First-principles data

Crystal	Symmetry	Case	Functional	ρ_ph(300 K) from r2SCAN with any SOC correction [μΩ-cm]	ρ_ph(300 K) along the most conductive axis [μΩ-cm]	Electrical resistivity anisotropy ratio (max/min)	Electron MFP at 300 K (r²SCAN, incl. SOC correction if any) [nm]	Electron Drude lifetime τ_D at T = 300 K from r2SCAN, with spin–orbit correction if any [fs]	ρ(300 K) for 8 nm × 8 nm wire (r2SCAN, SOC-corrected where applicable) [μΩ-cm]
Hf₃SnN	Cmcm	spin-orbit: if heavy	the Boltzmann equation for a metal (on r2SCAN's electron-phonon coupling, with PBEsol's spin-orbit correction)	58.54	27.73	6.57	3.6	8.4	33.7